## K2Ti(OH)6 (R-3)
r2SCAN meta-GGA results
unit cell volume (hexagonal axes, Z = 3): 442.8 Å³

## AlBN2 (P-4m2, tetragonal)
PET-OMAD-S (machine-learned potential) results
unit cell volume: 64.16 Å³
number of atoms in the cell: 8

## SrMg2H6 (P-31m)
r2SCAN meta-GGA results
unit cell volume (9 atoms): 116.9 Å³

## Ni3PtCu3 (R3m, rhombohedral)
DFT (PBEsol) results
unit cell volume (hexagonal axes): 244.9 Å³
number of atoms in the cell: 21

## Ti2Ru4IrAl3 (P4mm, tetragonal)
PET-OMat-S (machine-learned potential) results
unit cell volume: 140.4 Å³
number of atoms in the cell: 10

## Co3Be5 (Cmmm)
r2SCAN meta-GGA results
unit cell volume: 132.6 Å³
number of atoms in the cell: 16

## half-Heusler MgPdSb (F-43m, cubic)
r²SCAN+rVV10 results
unit cell volume: 246.7 Å³
number of formula units Z: 4

## Ba2Li (I4/mcm, tetragonal)
PET-MAD-S 1.6 (machine-learned potential) results
unit cell volume: 601.9 Å³
number of atoms in the cell: 12

## ordered Cd0.5Zn0.5Te (I-42d, tetragonal)
r²SCAN+rVV10 results
unit cell volume: 498.6 Å³
number of atoms in the cell: 16

## KLaV2O6 (P4/mmm, tetragonal)
DFT (PBE) results
unit cell volume (10 atoms): 115.7 Å³

## La4Au3Ag (Pmm2)
r2SCAN meta-GGA results
unit cell volume (8 atoms): 223.7 Å³
volume per atom: 27.97 Å³

## RhAsTe (P213)
r2SCAN meta-GGA results
unit cell volume: 238.8 Å³
number of formula units Z: 4

## Ba3Ge2Si2 (Immm, orthorhombic)
PET-OMAD-S (machine-learned potential) results
unit cell volume: 398.1 Å³
number of atoms in the cell: 14

## CoIr2Cu3Al3 (Fmm2)
PET-OMat-S (machine-learned potential) results
unit cell volume: 466.4 Å³
number of formula units Z: 4
volume per atom: 12.96 Å³

## ordered Sn0.25Ge0.75 (Fmm2, orthorhombic)
GFN1-xTB (tight binding) results
unit cell volume: 436.1 Å³
number of atoms in the cell: 16

## wurtzite indium(III) phosphide
DFT (PBEsol) results
unit cell volume (4 atoms): 101.1 Å³
volume per atom: 25.27 Å³